First-principles data

When LiMgVO4 (No. 63) is calculated with DFT (PBE), the cell volume V (Z = 4) is 309.4 Å³.